First-principles data

At the r²SCAN level, ordered Mg0.5Zn0.5TiO3 (R3) shows a computed direct gap E_g^dir of 3.75 eV.

At the HSE06 level, Sn2Ti3O8 (R32) shows a computed direct gap E_g^dir of 2.43 eV and a computed band-gap energy (incl. SOC) of 2.41 eV.

According to r²SCAN, Fe–Hf–Ta–Si glass (56 at.% Fe, 18 at.% Hf, 10 at.% Ta and 16 at.% Si) (remark: a learned potential made the glass) has a harmonic specific heat at 100 K of 0.168 J/(g K), a harmonic specific heat at 150 K of 0.218 J/(g K), a harmonic specific heat at 200 K of 0.244 J/(g K), a harmonic specific heat at 250 K of 0.258 J/(g K), a harmonic specific heat at 300 K of 0.267 J/(g K) and a harmonic specific heat at 400 K of 0.276 J/(g K).

According to r2SCAN+rVV10 shifted to the HSE06 gap, OsPr3I3 (P2_1/m) has a 589 nm refractive index along an indicatrix axis inclined at 42° to a of 2.62, an index of refraction along b at a wavelength of 589 nm of 3.30 and a refractive index at 589 nm at 38° to the c axis of 3.63.

At the r2SCAN+rVV10 with dielectric-dependent hybrid r2SCAN band edges level, tetragonal InGaAs2(100) [zincblende (110)] on a zinc-blende ZnTe(110) substrate (remark: not checked against measurements) shows a valence band step from the substrate to the film of 0.28 eV and a conduction band step from the substrate to the film of -1.43 eV.

According to r2SCAN+rVV10, Ba2OSe (P4/nmm) has an atomic volume of 29 Å³ per atom.

At the r2SCAN+rVV10 level, ordered Cd0.5Zn0.5Te (P-4m2) shows a stiffness matrix element C11 of 75.6 GPa, a stiffness matrix element C12 of 24.9 GPa, a stiffness matrix element C13 of 39.8 GPa, a stiffness matrix element C33 of 63.9 GPa, a stiffness matrix element C44 of 24.4 GPa and a stiffness matrix element C66 of 11.2 GPa.

At the DD-RSH-CAM level, the vanadium vacancy in maricite-type VMgAgO4 (remark: further charges may be stable) shows a (-4/-5) level relative to the valence band maximum of 3.82 eV and a (-4/-5) level's depth below the conduction band minimum of 1.42 eV.

According to r²SCAN, RhTaGe (F-43m) (at 600 K) has a median mean free path of heat-carrying phonons of 35 nm, a median velocity of the phonons responsible for heat conduction of 2.6 km s⁻¹ and a τ_median of heat-conducting phonons of 9.8 ps.

At the r²SCAN level, the Bi2LaO4I (001) surface (P4/mmm) (terminated by a half layer of I, with Bi beneath) shows a computed surface gap of 1.59 eV.

According to r²SCAN, BaKSbO4 (I4mm) has a modulus of rigidity (G) of 49.9 GPa, an elastic modulus (E) of 128 GPa, a lateral contraction ratio ν of 0.28, a ρ of 5.52 g/cm^3, a bulk modulus under hydrostatic loading of 96.0 GPa and an A^U of 1.1.

At the r2SCAN+rVV10 level, AlGa2AsTe3 (Pc) shows a magnetization M of 0.0 μB/atom.

At the r²SCAN level, Fe6LiP4 (P-6m2) shows an atomic volume of 12 Å³ per atom.

At the r²SCAN level, ZrNbSn (I4/mmm) shows a Re(ε) at 633 nm of -2.1 and an absorptive part ε_2 of the complex permittivity for 633 nm light of 24.

At the r²SCAN level, SrMg6Ga4 (P-6m2) (remark: metallic, and in good metals electrons carry most of the heat) shows a K/G of 1.62, a v_l of 4.90 km s⁻¹, a shear-wave speed c_s of 2.86 km s⁻¹, an average sound velocity of 3.17 km s⁻¹, a Debye temperature θ_D of 338 K and a minimum phonon thermal conductivity of 0.76 W/m·K.

At the r²SCAN level, Mg6SrGe2 (P4/mmm) shows a spectral width of the hyperbolic regime of 0.00 eV and an average interband ε₂ between 800 and 2500 nm of 29.